r2SCAN+rVV10 with HSE06 band edges run on cubic GaAs(110)/monoclinic Al2O3(100) heterointerface, fit 2 finished: valence offset (film less substrate) = 2.47 eV, conduction offset (film less substrate) = -2.86 eV [experiment: the interface of GaAs with Al2O3: valence band offset = 3.67 eV (GaAs's edge is the higher, film, HR-XPS core-level), conduction band offset = 2.09 eV (Al2O3's edge is the higher, (100) face, ALD film on S-passivated n-GaAs, XPS and energy loss)]
r2SCAN+rVV10 run on orthorhombic CuTe(001) on top of fluorite CaF2(111) finished: shortest distance across = 3.38 Å, interface dipole = -0.21 eV
r2SCAN+U run on rhombohedral Bi2MnO6Ti [R3] finished: electron mass (in the ab plane) = 1.6 m_e, electron mass (along c) = 1.1 m_e
HSE06+SOC run on triclinic La3O7Ta [P-1], electrons in the conduction band finished: highest power factor over relaxation time (300 K) = 11 ×10¹⁰ W/(m K² s), highest power factor over relaxation time (600 K) = 21 ×10¹⁰ W/(m K² s), highest power factor over relaxation time (900 K) = 28 ×10¹⁰ W/(m K² s)
HSE06 run on Lu(CO3)(OH) [P212121] finished: computed band gap = 7.27 eV
r²SCAN run on Au4GaSn [C2/m] finished: nearest neighbours (Au–Ga) = 2.61 Å, nearest neighbours (Au–Sn) = 2.78 Å
r2SCAN+rVV10 run on monoclinic Ag2CuSSe3Sn [Cm] finished: elastic constant (C11) = 81.2 GPa, elastic constant (C12) = 39.7 GPa, elastic constant (C13) = 58.1 GPa, elastic constant (C22) = 83.6 GPa, elastic constant (C23) = 59.0 GPa, elastic constant (C33) = 84.3 GPa
r2SCAN+rVV10 shifted to the HSE06 gap run on monoclinic Ce2K3PuSe6 [C2/m] finished: computed onset above band gap = 0.42 eV, onset of direct absorption at 10 per μm = 4.26 eV, direct absorption at 589 nm = 0.00 per μm, efficiency of an ideal solar cell 0.5 μm thick by direct absorption = 2.9 %
r2SCAN+rVV10 run on monoclinic Ta2Te3(20-1) on top of hexagonal Cr2AlC(10-10) finished: work of separation = 0.523 J/m², shortest distance across = 2.60 Å, contact potential = 0.317 eV
r²SCAN run on Ca3Zn4Ge4 [Immm] finished: nearest neighbours (Zn–Ge) = 2.52 Å, nearest neighbours (Ca–Ge) = 3.06 Å, nearest neighbours (Ca–Zn) = 3.10 Å
r²SCAN run on orthorhombic Ga3LaPt2 [Cmcm] finished: plasma frequency = 3.55 eV, rms Fermi velocity = 5.13 ×10⁵ m/s, resistivity times mean free path = 21.6 ×10⁻¹⁶ Ω m², lowest plasma frequency = 2.91 eV, highest plasma frequency = 3.94 eV, resistivity times mean free path along best axis = 18.0 ×10⁻¹⁶ Ω m²
HSE06 run on trigonal GdRb2Te4Y [P-3m1] finished: computed band gap = 2.01 eV
r²SCAN run on tetragonal AsMnNa [P4/nmm], evaluated at temperature T = 600 K finished: cubic forces at classical thermal displacements percent of harmonic = 29, four phonon percent of heat carrying phonons scattering = 18, tunnelling percent of conductivity = 6
r2SCAN+rVV10 run on tetragonal Cl4K2S [I4/mmm] finished: electrons per atom (filled shells, K 3p) = 6.0, band centre from the valence band top (filled shells, K 3p) = -12.28 eV, electrons per atom (filled shells, S 3p) = 3.8, electrons per atom (filled shells, Cl 3p) = 5.5, band centre from the valence band top (filled shells, Cl 3p) = -2.36 eV
r²SCAN run on tetragonal Ag6MgSb [P4/mmm] finished: volume = 18.4 Å³ per atom
r²SCAN run on LaRu2Zn2B [P4/mmm] finished: permittivity at 633 nm (ε1) = 4.6, permittivity at 633 nm (ε2) = 17